First-principles data

r2SCAN run on tetragonal Hf4IrAs (hafnium iridium arsenide) in No. 124, (101)-oriented surface, 6.3 Å film finished: density of states within about 0.2 eV of the Fermi level = 0.848 states/eV per atom
HISS run on orthorhombic intermetallic CoSn4 in No. 68 finished: density of states within about 0.2 eV of the Fermi level = 0.224 states/eV per atom
r2SCAN run on monoclinic Ba4OP in No. 10 finished: density of states within about 0.2 eV of the Fermi level = 0.816 states/eV per atom, Drude plasma energy (mean over directions) = 1.861 eV, resistivity times mean free path, ρλ (mean over directions) = 41.32 10⁻¹⁶ Ω m²
PBEsol run on tetragonal DyAgSb2 (dysprosium silver antimonide) in No. 129, (101)-oriented surface, 7.9 Å film finished: density of states within about 0.2 eV of the Fermi level = 1.966 states/eV per atom, spin polarisation near the Fermi level = -79.51 %, largest spin moment on one atom = 4.641 μB